First-principles data

| Formula | Symmetry | Case | Theory | Remark | Result | experiment |
|---|---|---|---|---|---|---|
| ZnO | - | biaxial ε_∥ = +2.4%, (101̄0) plane | GGA-PBEsol | - | E(ε) − E(0) 7.914 meV atom⁻¹; ⟨σ_∥⟩ (tension positive) 4.548 GPa | - |
| SrPt3P | P4mm | - | r²SCAN | - | volume 18.4 Å^3/atom | - |
| ScNbB₄ | Immm, #71 | - | r²SCAN | - | electrical resistivity of a square nanowire 8 nm wide at 300 K (r2SCAN) 31.3 μΩ cm | - |
| CaY3 | P63/mmc | Ba substituting for Ca, 1 in 6 | r2SCAN+SOC | doubtful: it includes the strain energy of another functional's geometry | ΔE_sub 0.39 eV | - |
| Rb₂CuTaS₄ | Fddd, #70 | - | r2SCAN+rVV10 | - | vibrational Helmholtz energy A_vib at 50 K 31 meV atom⁻¹; vibrational Helmholtz energy A_vib at 100 K 25 meV atom⁻¹; vibrational Helmholtz energy A_vib at 200 K 2 meV atom⁻¹; vibrational Helmholtz energy A_vib at 298 K -32 meV atom⁻¹; vibrational Helmholtz energy A_vib at 600 K -179 meV atom⁻¹; vibrational Helmholtz energy A_vib at 1000 K -431 meV atom⁻¹ | - |
| Zr₆BSb₂ | P6̄2m, #189 | - | r²SCAN | - | reflectivity at 450 nm 38 %; reflectivity at 550 nm 53 %; reflectivity at 633 nm 55 %; reflectivity at 650 nm 55 % | - |
| OsRh2Ir2Pt | P4mm | - | r²SCAN | - | net magnetic moment μ 0.00 μ_B/atom | - |
| Sr₂Nb₂O₇ | Cmcm, #63 | - | HSE | - | theoretical smallest direct gap 3.82 eV; theoretical fundamental gap including spin–orbit effects 3.81 eV | Sr2Nb2O7 (layered perovskite, Cmc21): band gap 3.9 eV; Sr2Nb2O7 (phase not stated): band gap 3.9 eV (indirect, with tail to 3.4 eV, photoelectrolysis quantum efficiency) |
| Hf₂CuIn | I4/mmm, #139 | - | r²SCAN | - | shortest Hf–Cu distance 2.74 Å; shortest Cu–In distance 2.76 Å; shortest Hf–In distance 3.12 Å | - |
| arsenopyrite-type CoSb₂ | - | - | HSE06 with spin–orbit coupling | - | Seebeck coefficient S of the undoped material at 300 K 8 μV/K; Seebeck coefficient S of the undoped material at 600 K 6 μV/K; Seebeck coefficient S of the undoped material at 900 K 4 μV/K | - |
| SrAuF4 | I4/mcm | - | r²SCAN | - | critical temperature for antiferromagnetic order 10 K; mean-field estimate of the ordering temperature 16 K; Weiss constant θ -17 K; magnon bandwidth 8.4 meV; largest spin-wave velocity 7.2 km/s; minimum spin-wave velocity 3.5 km/s | - |
| AgGeSiP₃ | Cm, #8 | n-type carriers | r2SCAN with spin–orbit coupling | The undoped crystal's own electrons and holes change the coefficient by 10 μV/K or more up to 10²⁰ per cm³ at 300 K, up to 10²⁰ at 600 K and up to 10²⁰ at 900 K, and the second set's often at heavier doping and lower temperature too. Those values hang on the overlap, and on giving electrons and holes the same relaxation time. r2SCAN can close a real gap. HSE06 gives these bands a gap of 0.31 eV | thermoelectric power at 300 K and a carrier density of 1e+18 cm⁻³ -35 μV/K; thermoelectric power at 300 K and a carrier density of 1e+19 cm⁻³ -47 μV/K; thermoelectric power at 300 K and a carrier density of 1e+20 cm⁻³ -96 μV/K; thermoelectric power at 300 K and a carrier density of 1e+21 cm⁻³ -44 μV/K | - |